DFT results

Compound & Space group & Functional & Result \\
\hline
face-centered cubic cobalt metal & - & EAM (force field) & conventional cell volume (4 atoms) 44.69 Å³ \\
tetragonal Ru$_{2}$GaAl$_{2}$ & I4mm, #107 & r2SCAN meta-GGA & volume of the unit cell 135.6 Å³; number of formula units Z 2 \\